Simulation summary

At the HISS level, Hf₂Zr₃C₅ (space group C2/m, No. 12) shows a calculated energy gap of 0.00 eV.
At the G0W0 with spin-orbit coupling level, AgScS₂ (space group P3̄m1, No. 164) shows a calculated energy gap of 2.05 eV.
At the r2SCAN+U level, CuMnAu₂O₆ (space group C2/c, No. 15) shows a calculated energy gap of 0.29 eV.
According to HSE06, RbCdClF₂ (space group P4mm, No. 99) has a calculated energy gap of 5.01 eV.
In experiments on unstrained Bi2Te3 (trigonal, R-3m), the band gap is 0.13 eV. According to PBE0, Bi₂Te₃ (space group P3̄m1, No. 164) (ε_biax = +1% in the (0001) plane) has a calculated energy gap of 1.60 eV.
At the r2SCAN+rVV10 level, Rb2Cu3NpF12 (space group C2) shows a calculated energy gap of 0.85 eV.
At the RS-DDH level, SnHfSi₂O₈ (space group Cmm2, No. 35) shows a calculated energy gap of 5.40 eV.
At the HSE06 level, LiZnF₃ (space group R3c, No. 161) shows a calculated energy gap of 7.03 eV.
As measured, BaSe (Fm-3m) has a band gap of 3.42 eV (NaCl type, single crystal, 2 K, indirect, X conduction band to Γ valence band). At the GLLB-SC level, rock salt BaSe (space group Fm3̄m, No. 225) (using the r2SCAN-rVV10 relaxed structure) shows a calculated energy gap of 4.02 eV.
At the HSE06 level, YAlSe3 (space group Pm) shows a calculated energy gap of 2.43 eV.
According to DD-r2SCANH with spin-orbit coupling, Ag₂HgSiSe₃S (space group Pmn2₁, No. 31) has a calculated energy gap of 1.37 eV.
According to HSE06, Mg₂TaBO₆ (space group Pnma, No. 62) has a calculated energy gap of 5.92 eV.
At the HSE06 level, Mg30CdZnO32 (space group P4/mmm) shows a calculated energy gap of 5.73 eV.
At the HSE06 level, Sr3InAs3 (space group Pnma) shows a calculated energy gap of 1.15 eV.
According to r2SCAN+rVV10, BaCa₄Se₅ (space group C2/m, No. 12) has a calculated energy gap of 2.34 eV.
According to GW (G0W0 from r2SCAN), half-Heusler ZrPdSn (start: r²SCAN) has a calculated energy gap of 0.66 eV.